Calculated properties

Within r²SCAN, the (001) surface plane of orthorhombic Ca₂LaGa₄ (Immm) (remark: on (001), N next to Ca, H to Ga) is found to have an EFS(NH₃ dissociation, adjacent fragments, r²SCAN) of -0.97 eV.
ScTa4Ge3 (I4/mcm) was studied in r²SCAN, where its average formation energy E_f for a vacancy set equals 1.94 eV.